[r2SCAN+rVV10] tetragonal AlGaAs₂(100) [zincblende (110)] deposited on tetragonal Si₃Ge(112) [diamond structure (110)], lattice match 2 (remark: not checked against measurements): valence band discontinuity ΔE_v (positive if higher in AlGaAs₂) = -0.48 eV, conduction band discontinuity ΔE_c (positive if higher in AlGaAs₂) = 0.44 eV
[r2SCAN+U and HSE06] InNi₂SbO₆ in R3: second-order elastic constant C15 = -3.3 GPa
[r2SCAN] SnRb₂Sb₂ in C2/c, S_Sb, 1 of 12 replaced: total spin moment per cell = 1 Bohr magnetons, largest local spin magnetic moment μ_spin = 0.148 Bohr magnetons
[r2SCAN+rVV10] orthorhombic Rb₂Se₃(110) with an enargite-type Cu₃PSe₄(010) overlayer: ideal work of separation = 0.41 J m-2, minimum distance across the interface d_min = 2.38 Å, interface dipole Δ = 1.33 eV
[r2SCAN] thorianite (ThO₂): ρ = 9.98 g cm⁻³, signed distance to the hull of all other phases (positive above) = -367 meV per atom, E_coh per atom = 8.07 eV/atom [measured: density 10 g/cm³ (fluorite, theoretical density), cohesive energy 8.022 eV per atom (heats of formation)]
[SevenNet-l3i5 (machine-learned potential)] GaIrHfMg in F4̄3m: lowest optical-branch frequency at the BZ center (negative for an imaginary mode) = 40.58 cm-1
[r2SCAN+rVV10] HgBeTe2 in Cm: bulk modulus B = 51 GPa
[PET-OMat-S (machine-learned potential)] Rb₂AsBr₅ in I4mm: bulk modulus B = 9 GPa
[r2SCAN+rVV10] Ca2SnSe3 in Immm (remark: has imaginary modes): wavenumber of the most imaginary phonon mode = -15 cm-1, maximum phonon frequency = 246 cm-1, highest Γ-point LO phonon wavenumber = 246 cm-1
[HSE06] Bi₂O₂Se in C2/c: theoretical smallest direct band-gap energy E_g,dir = 1.91 eV, theoretical band-gap energy (incl. SOC) = 1.42 eV, theoretical direct gap E_g,dir with spin-orbit coupling included = 1.71 eV
[r2SCAN] Sc2Pt3Si5 in Ibam: ρλ along the worst axis = 58.5 ×10⁻¹⁶ Ω m²
[r2SCAN+rVV10] C13H11BrN2O in P-1: carbon 2p occupation number per atom = 2.8, VBM-referenced center of mass of the occupied C 2p partial DOS = -5.28 eV, hydrogen 1s occupation number per atom = 0.7, VBM-referenced center of mass of the occupied H 1s partial DOS = -6.21 eV, oxygen 2p occupation number per atom = 4.6, VBM-referenced center of mass of the occupied O 2p partial DOS = -4.92 eV
[r2SCAN+D3(BJ)-ATM] C10H8N2S in P-1, at 1.5 GPa: electron effective mass m* = 2.40 m₀
[r2SCAN+rVV10] C₉H₁₃ClN₂O₆ in P2₁: energy above hull (E_hull) = 270 meV per atom, E_coh per atom = 4.57 eV/atom, ρ = 1.58 g cm⁻³
[r2SCAN+U] NpRb₂CsF₈ in I4̄m2: energy above hull (E_hull) = 6 meV per atom, ρ = 4.76 g cm⁻³
[r2SCAN] AsTeS2 in P1, (001) surface: surface energy γ = 0.13 J m-2